Formula, Space group, Functional, Result
SrAg₂HgBr₆, "R3, #146", r²SCAN+rVV10 shifted to the HSE06 gap, refractive index extrapolated to infinite wavelength 2.06; electronic dielectric constant 4.26; index of refraction at 589 nm 2.18; Δn(λ → ∞) 0.007; Δn at 589 nm 0.014; direct optical absorption onset E_onset at 1 μm⁻¹ 2.61 eV
K2SO3, P-3m1, r²SCAN shifted to the HSE06 gap, refractive index extrapolated to infinite wavelength 1.58; electronic dielectric constant 2.51; index of refraction at 589 nm 1.60; Δn(λ → ∞) 0.060; Δn at 589 nm 0.063; νd 52
Ba2CaAl2Sb4, C2/m, r²SCAN shifted to the HSE06 gap+SOC, refractive index extrapolated to infinite wavelength 3.50; electronic dielectric constant 12.2; index of refraction at 589 nm 3.79; Δn(λ → ∞) 0.245; Δn at 589 nm 0.397; direct optical absorption onset E_onset at 1 μm⁻¹ 0.51 eV
Ba₅In₄Sb₆, "Pmmn, #59", r²SCAN+rVV10 shifted to the HSE06 gap, refractive index extrapolated to infinite wavelength 3.54; electronic dielectric constant 12.5; index of refraction at 589 nm 4.24; Δn(λ → ∞) 0.133; Δn at 589 nm 1.099; direct optical absorption onset E_onset at 1 μm⁻¹ 1.08 eV
RbK₅H₆, "C2/m, #12", r²SCAN shifted to the HSE06 gap, refractive index extrapolated to infinite wavelength 1.58; electronic dielectric constant 2.51; index of refraction at 589 nm 1.63; Δn(λ → ∞) 0.000; Δn at 589 nm 0.000; νd 18
EuLu₂Se₄, "Pnma, #62", r²SCAN+rVV10 shifted to the HSE06 gap, refractive index extrapolated to infinite wavelength 2.53; electronic dielectric constant 6.40; index of refraction at 589 nm 2.57; Δn(λ → ∞) 0.149; Δn at 589 nm 0.160; direct optical absorption onset E_onset at 1 μm⁻¹ 1.74 eV
Sr2P7Br, P21/m, r²SCAN shifted to the HSE06 gap, refractive index extrapolated to infinite wavelength 2.66; electronic dielectric constant 7.09; index of refraction at 589 nm 2.92; Δn(λ → ∞) 0.079; Δn at 589 nm 0.140; direct optical absorption onset E_onset at 1 μm⁻¹ 2.62 eV
KErO2, R-3m, r²SCAN shifted to the HSE06 gap, refractive index extrapolated to infinite wavelength 1.80; electronic dielectric constant 3.25; index of refraction at 589 nm 1.83; Δn(λ → ∞) 0.067; Δn at 589 nm 0.072; νd 43
LiWF₆, "P1̄, #2", r²SCAN+U shifted to the HSE06 gap, refractive index extrapolated to infinite wavelength 1.58; electronic dielectric constant 2.51; index of refraction at 589 nm 1.62; Δn(λ → ∞) 0.015; Δn at 589 nm 0.024; direct optical absorption onset E_onset at 1 μm⁻¹ 5.98 eV
Li₂PbSiSe₄, "Cm, #8", r²SCAN shifted to the HSE06 gap+SOC, refractive index extrapolated to infinite wavelength 2.79; electronic dielectric constant 7.78; index of refraction at 589 nm 3.33; Δn(λ → ∞) 0.095; Δn at 589 nm 0.157; direct optical absorption onset E_onset at 1 μm⁻¹ 1.77 eV
Ac(OH)₂Br, "P2₁/m, #11", r²SCAN shifted to the HSE06 gap, refractive index extrapolated to infinite wavelength 1.84; electronic dielectric constant 3.38; index of refraction at 589 nm 1.87; Δn(λ → ∞) 0.034; Δn at 589 nm 0.035; νd 44
C₁₃H₁₇ClN₂O, "P1̄, #2", r²SCAN+rVV10 shifted to the HSE06 gap, refractive index extrapolated to infinite wavelength 1.70; electronic dielectric constant 2.90; index of refraction at 589 nm 1.73; Δn(λ → ∞) 0.201; Δn at 589 nm 0.227; νd 32
MnSnF4, I41md, r²SCAN+U shifted to the HSE06 gap, refractive index extrapolated to infinite wavelength 1.72; electronic dielectric constant 2.97; index of refraction at 589 nm 1.77; Δn(λ → ∞) 0.019; Δn at 589 nm 0.011; νd 22
Cs₂NaPuF₆, "Fm3̄m, #225", r²SCAN shifted to the HSE06 gap, refractive index extrapolated to infinite wavelength 1.50; electronic dielectric constant 2.26; index of refraction at 589 nm 1.51; νd 80; direct optical absorption onset E_onset at 1 μm⁻¹ 6.49 eV; computed onset–gap separation (E_onset − E_gap) 2.40 eV
Rb₃OCl, "Pnma, #62", r²SCAN+rVV10 shifted to the HSE06 gap, refractive index extrapolated to infinite wavelength 1.70; electronic dielectric constant 2.88; index of refraction at 589 nm 1.75; Δn(λ → ∞) 0.027; Δn at 589 nm 0.037; νd 14
Mg₃FeSi₂O₈, "P2₁/c, #14", r²SCAN+U shifted to the HSE06 gap, refractive index extrapolated to infinite wavelength 1.69; electronic dielectric constant 2.85; index of refraction at 589 nm 1.71; Δn(λ → ∞) 0.033; Δn at 589 nm 0.035; νd 61
Sr2BiTaO6, P4mm, r²SCAN shifted to the HSE06 gap, refractive index extrapolated to infinite wavelength 2.11; electronic dielectric constant 4.47; index of refraction at 589 nm 2.21; Δn(λ → ∞) 0.128; Δn at 589 nm 0.204; νd 14
Rb₂TlMn₂F₇, "I4/mmm, #139", r²SCAN+U shifted to the HSE06 gap, refractive index extrapolated to infinite wavelength 1.59; electronic dielectric constant 2.52; index of refraction at 589 nm 1.61; Δn(λ → ∞) 0.004; Δn at 589 nm 0.005; νd 50
CsK₂OsO₄, "I4̄m2, #119", r²SCAN shifted to the HSE06 gap, refractive index extrapolated to infinite wavelength 1.91; electronic dielectric constant 3.66; index of refraction at 589 nm 1.99; Δn(λ → ∞) 0.312; Δn at 589 nm 0.373; direct optical absorption onset E_onset at 1 μm⁻¹ 2.72 eV
Ba₂Ca₂BiSbO, "I4mm, #107", r²SCAN+rVV10 shifted to the HSE06 gap, refractive index extrapolated to infinite wavelength 2.91; electronic dielectric constant 8.44; index of refraction at 589 nm 3.21; Δn(λ → ∞) 0.236; Δn at 589 nm 0.117; direct optical absorption onset E_onset at 1 μm⁻¹ 0.90 eV
CaAgTi(PO4)3, R3c, r²SCAN shifted to the HSE06 gap, refractive index extrapolated to infinite wavelength 2.30; electronic dielectric constant 5.31; index of refraction at 589 nm 5.26; Δn(λ → ∞) 0.011; Δn at 589 nm 0.196; direct optical absorption onset E_onset at 1 μm⁻¹ 2.14 eV
Na2In2TeS6, C2/m, r²SCAN shifted to the HSE06 gap, refractive index extrapolated to infinite wavelength 2.75; electronic dielectric constant 7.57; index of refraction at 589 nm 3.15; Δn(λ → ∞) 0.289; Δn at 589 nm 0.472; direct optical absorption onset E_onset at 1 μm⁻¹ 2.64 eV
enargite-type Cu₃PS₄, -, r²SCAN shifted to the HSE06 gap, refractive index extrapolated to infinite wavelength 2.79; electronic dielectric constant 7.76; index of refraction at 589 nm 3.06; Δn(λ → ∞) 0.064; Δn at 589 nm 0.037; direct optical absorption onset E_onset at 1 μm⁻¹ 2.41 eV
Ba2ScVO6, Fm-3m, r²SCAN shifted to the HSE06 gap, refractive index extrapolated to infinite wavelength 2.35; electronic dielectric constant 5.50; index of refraction at 589 nm 2.51; direct optical absorption onset E_onset at 1 μm⁻¹ 3.00 eV; computed onset–gap separation (E_onset − E_gap) 0.30 eV; direct optical absorption onset E_onset at 10 μm⁻¹ 3.20 eV